Simulation summary

| formula | symmetry | theory | remark | result |
|---|---|---|---|---|
| Zr2Hf2S5Se3 | Pm, No. 6 | rev-vdW-DF2 | - | formation energy -1.58 eV/atom |
| InPd3Ti2 | P-3m1, No. 164 | r2SCAN | - | electrons per atom (filled shells, Ti 3d) 2.7; band centre from the Fermi level (filled shells, Ti 3d) -2.19 eV; electrons per atom (filled shells, Pd 4d) 9.2; band centre from the Fermi level (filled shells, Pd 4d) -3.77 eV; electrons per atom (filled shells, In 5s) 1.2; band centre from the Fermi level (filled shells, In 5s) -6.41 eV |
| cobalt phosphoselenide | Pbca, No. 61 | r2SCAN | without LO-TO splitting | highest zone-center phonon 453 cm-1 |
| Li2ScNpF8 | C2 | r2SCAN shifted to the HSE06 gap | - | onset of direct absorption at 1 per μm 3.57 eV; calculated onset above band gap 0.03 eV; onset of direct absorption at 10 per μm 5.86 eV; direct absorption at 589 nm 0.00 per μm; efficiency of an ideal solar cell 0.5 μm thick by direct absorption 0.8 % |
| BaAu2Te2 | I41/amd | r2SCAN+rVV10 shifted to the HSE06 gap | - | refractive index at long wavelengths 2.62; electronic permittivity 6.88; refractive index at 589 nm 2.89; birefringence at long wavelengths 0.223; birefringence at 589 nm 0.292; onset of direct absorption at 1 per μm 1.84 eV |
| C5H8N4OS | P21/c, No. 14 | r2SCAN+rVV10 | - | distance to the next valence band 0.00 eV |
| CuMo3Ti4 | Pmmm, No. 47 | r2SCAN | - | unscreened plasma energy of free electrons 5.00 eV; least unscreened plasma energy over polarisations 3.65 eV; lowest plasmon 11.74 eV; plasmonic quality −ε1/ε2 at 633 nm 0.13; sunlight absorbed by an opaque piece 34 %; daylight through a 10 nm film 18 % |
| ScZr2Sn | Cmcm | r2SCAN | - | interband ε2 (3 eV) 12; interband ε2 (5 eV) 8.7 |